At the r2SCAN+rVV10 level, hafnium chloronitride (HfNCl) [#166] (300 K) shows a heat-carrier mean free path (median) of 34 nm, a median phonon group velocity (heat-carrying modes) of 2.6 km/s and a median phonon lifetime (heat-carrying modes) of 13 ps.
According to r2SCAN meta-GGA, Sc₄As₃Se [#65] has a computed band-gap energy of 0.00 eV.
According to r2SCAN+U, SrMnO(BO₃) [#62] has a number of electrons in occupied 3d states per Mn atom of 4.9, a normalized first moment of the occupied Mn 3d projected density of states about the VBM of -3.59 eV, a number of electrons in occupied 2p states per B atom of 1.0, a normalized first moment of the occupied B 2p projected density of states about the VBM of -5.31 eV, a number of electrons in occupied 2p states per O atom of 5.1 and a normalized first moment of the occupied O 2p projected density of states about the VBM of -3.51 eV.
According to r2SCAN meta-GGA, TaCrAlC [#186] has a magnitude of the Cr quadrupole coupling constant of 6.20 MHz, a position of the highest-frequency peak in the chromium NQR spectrum of 3.11 MHz, an electric field gradient V_zz at Al of -3.78 ×10²¹ V/m², an Al-site field-gradient asymmetry parameter of 0.03, a magnitude of the Al quadrupole coupling constant of 13.4 MHz and a position of the highest-frequency peak in the aluminum NQR spectrum of 4.02 MHz.
At the rVV10 level, a sheet of Bi₂SSeI₂ [#6] (3L) shows a cleavage energy of 0.30 J/m².
According to r2SCAN+U, CuNiTeO₆ [#102] has a Pugh ratio (K/G) of 2.21, a longitudinal sound velocity of 6.94 km/s, a transverse sound velocity of 3.69 km/s, a mean acoustic wave velocity of 4.12 km/s, a Debye characteristic temperature of 566 K and a κ_L,min of 1.7 W m-1 K-1.
At the r2SCAN+rVV10 level, Pnma Ni2Si(001) on P21/c MoO2(10-1) shows a separation work of 2.17 J/m², a minimum distance across the interface d_min of 1.63 Å and a Φ(Ni₂Si) − Φ(MoO₂) of 0.201 eV.
At the r2SCAN meta-GGA level, ScMn₆Al₆ [#44] shows an electric field gradient V_zz at Sc of 0.87 ×10²¹ V/m², a Sc-site field-gradient asymmetry parameter of 0.38, a magnitude of the Sc quadrupole coupling constant of 4.65 MHz and a position of the highest-frequency peak in the scandium NQR spectrum of 0.980 MHz.
At the DFT (PBEsol) level, Rh₃VAs₄ [#6] shows a minimum optical phonon frequency ω_min at the Γ point (imaginary modes negative) of 98.39 cm⁻¹.
According to r2SCAN meta-GGA, PdAsSe [#14] has an electric field gradient V_zz at As of 15.1 ×10²¹ V/m², an As-site field-gradient asymmetry parameter of 0.22, a magnitude of the As quadrupole coupling constant of 114 MHz, a position of the highest-frequency peak in the arsenic NQR spectrum of 57.4 MHz, an electric field gradient V_zz at Se of 15.4 ×10²¹ V/m² and a Se-site field-gradient asymmetry parameter of 0.48.
At the r2SCAN meta-GGA level, VCu₂Au₃ [#123] shows a magnitude of the V spin magnetic moment with spin-orbit coupling of 2.09 μB.
At the r2SCAN meta-GGA level, K4HgNp3O12 [Im-3m] shows an effective mass of electrons of 0.86 m₀.
According to r2SCAN meta-GGA, CuAu₂Zn [#119] has a partial DOS of Cu 3d states at E_F per eV and Cu atom of 0.11, a partial DOS of Au 5d states at E_F per eV and Au atom of 0.068 and a partial DOS of Zn 3d states at E_F per eV and Zn atom of 0.006.
According to r2SCAN meta-GGA, La₃ScAl₈ [#160] has a DOS(E_F) of 0.70 per eV per atom.
At the r2SCAN+rVV10 level, BaZnTiSe4 [P4/nbm] (at 300 K) shows an a-axis phonon thermal conductivity κ_ph of 1.5 W m-1 K-1, a lattice thermal conductivity along [010] of 1.5 W m-1 K-1 and a phonon thermal conductivity parallel to c of 2.7 W m-1 K-1.
According to DFT (PBEsol), KAgCl2 [C2/m] has a computed band-gap energy of 3.65 eV.
At the HSE06 hybrid DFT level, Sc₆MgZnO₂ [#225] shows a computed band-gap energy of 0.00 eV.
At the r2SCAN meta-GGA level, Ca2PtZn7 [P-4m2] shows a plasma frequency of 5.72 eV, a root mean square (RMS) electron velocity on the Fermi surface of 7.42 ×10⁵ m/s, a ρλ of 12.0 ×10⁻¹⁶ Ω m², a lowest plasma frequency ω_p of 3.64 eV, a plasma frequency along the direction where it is highest of 6.52 eV and a figure of merit ρλ along the optimal transport axis of 9.40 ×10⁻¹⁶ Ω m².
According to r2SCAN meta-GGA, the Mg₄Ag₂Ga₅ (201) surface [#10] has a surface energy σ of 0.85 J/m².
At the r2SCAN meta-GGA level, Li₅BiO₅ [#12] shows a ΔE_f of -1.83 eV per atom.
At the HSE06 hybrid DFT level, an yttrium–vacancy defect pair (Y_La–V_La) in hexagonal lanthanum(III) oxide [#164] (remark: the host may rearrange around Y_La–v_La(0); the host may rearrange around v_La(0)) shows a binding energy for Y_La⁰ + V_La⁰ -> (Y_La-V_La)⁰ (positive = bound) of 0.24 eV.
At the r2SCAN meta-GGA level, the a-HfO₂–SrTi interface (remark: a learned potential made the glass) shows a work function Φ of the detached electrode of 2.78 eV and a W_sep (unrelaxed) of 2.94 J/m².
According to r2SCAN meta-GGA, TaPd₅Al₄ [#123] has a volume-normalized absorption cross section of a small nanosphere in water (400–700 nm) of 29 μm²/μm³ and a volume-normalized absorption cross section of a small nanosphere in water (700–1350 nm) of 3.9 μm²/μm³.
According to r2SCAN+rVV10, YScSe₃ [#12] has a NN Sc–Se separation of 2.70 Å and a NN Y–Se separation of 2.82 Å.